First-principles data

When Nd2O2(O2) (C2/m) is calculated with r2SCAN, the cell volume is 175.1 Å³, the number of atoms in the cell is 12 and the volume per atom is 14.59 Å³.
When Ca2Rh3Pd (R-3m) is calculated with r2SCAN, the cell volume (hexagonal axes) is 320.8 Å³, the number of atoms in the cell is 18 and the volume per atom is 17.82 Å³.
We ran r²SCAN+rVV10 on PdHf2Te2 (I4/mmm) and found that its cell volume is 231.9 Å³ and its number of atoms in the cell is 10.
We ran r²SCAN+U on Mn2TiO6 (C2/m) and found that its cell volume (18 atoms) is 183.8 Å³.
When ScNbAs2 (P6_3/mmc) is calculated with r2SCAN, the cell volume is 154.1 Å³ and the number of formula units Z is 2.
We ran PET-OMAD-S (machine-learned potential) on RbKAuAs (Ama2) and found that its cell volume (16 atoms) is 484.4 Å³.
We ran r2SCAN on TiNb2Fe2Pd (I4mm) and found that its cell volume (Z = 4) is 344.6 Å³ and its volume per atom is 14.36 Å³.
When SrHSBr (P63mc) is calculated with PBEsol, the cell volume is 213.8 Å³ and the number of atoms in the cell is 8.
We ran PBEsol on ordered Hf0.5Zr0.5MoN2 (Pmm2) and found that its cell volume is 84.98 Å³, its number of atoms in the cell is 8 and its volume per atom is 10.62 Å³.
We ran MACE-MPA-0 (machine-learned potential) on La2PtGeO6 (R-3) and found that its cell volume (hexagonal axes) is 397.7 Å³ and its number of formula units Z is 3.
When CsAs3F10 (Cm) is calculated with r2SCAN, the cell volume is 559.4 Å³ and the number of atoms in the cell is 28.
When Al4P3As (Amm2) is calculated with GFN1-xTB (tight binding), the cell volume is 342.7 Å³ and the number of formula units Z is 2.
We ran rVV10 on Sn4TeS7 (Fmm2) and found that its cell volume is 1335 Å³ and its number of formula units Z is 4.
When PdCu2Bi (P3) is calculated with r²SCAN+rVV10, the cell volume (Z = 3) is 204.4 Å³ and the volume per atom is 17.03 Å³.
When ordered CaMg0.5Cd0.5NI (Cmm2) is calculated with PBEsol, the cell volume (16 atoms) is 407.3 Å³ and the volume per atom is 25.45 Å³.
When LiCdBO3 (P-1) is calculated with r2SCAN, the cell volume is 131.4 Å³ and the number of atoms in the cell is 12.
When La2MgBi4 (P-4m2) is calculated with r2SCAN, the cell volume is 232.3 Å³ and the number of formula units Z is 1.
We ran HSE06 on Ag2Ga2SO3 (C2) and found that its cell volume (Z = 2) is 246.9 Å³.
When Dy3Pd2Hg3 (P-62m) is calculated with r2SCAN, the cell volume (8 atoms) is 179.8 Å³ and the volume per atom is 22.47 Å³.
When Sr2Zn3As2O2 (I4/mmm) is calculated with r²SCAN+rVV10, the cell volume is 311.2 Å³ and the number of formula units Z is 2.
We ran HISS on MgAgZn2 (P4/mmm) and found that its cell volume is 66.81 Å³ and its number of atoms in the cell is 4.
We ran PBEsol on Pt2AgIrCu4Al12 (Cm) and found that its cell volume is 614.0 Å³, its number of formula units Z is 2 and its volume per atom is 15.35 Å³.
We ran r2SCAN on ordered Hf0.5Ti0.5In0.5Al0.5 (I4/mmm) and found that its cell volume (16 atoms) is 299.8 Å³.
We ran MACE-MPA-0 (machine-learned potential) on ZrTi2VC2N2 (P2/m) and found that its cell volume is 165.5 Å³ and its number of formula units Z is 2.
When Y3CuSnS7 (P63) is calculated with r2SCAN, the cell volume is 513.8 Å³, the number of formula units Z is 2 and the volume per atom is 21.41 Å³.
We ran r²SCAN+rVV10 on Zr2TaSe6 (C2/m) and found that its cell volume (18 atoms) is 447.7 Å³ and its volume per atom is 24.87 Å³.
We ran SCAN on rutile-type ZrO2 and found that its cell volume is 76.95 Å³ and its number of atoms in the cell is 6.
We ran AM05 on TiHfNbC3 (Imm2) and found that its cell volume is 132.8 Å³ and its number of atoms in the cell is 12.
When MgCd6Se6Te (R3m) is calculated with LDA, the cell volume (hexagonal axes) is 1184 Å³ and the number of formula units Z is 3.
When Ge11C (P3m1) is calculated with SevenNet-0 (machine-learned potential), the cell volume (Z = 1) is 256.3 Å³.
We ran r2SCAN on Gd5Po2O10Cl3 (C2/m) and found that its cell volume (Z = 2) is 705.6 Å³.
We ran r²SCAN+rVV10 on Cs2AgBiBr6 (I4/m) and found that its cell volume (20 atoms) is 706.6 Å³.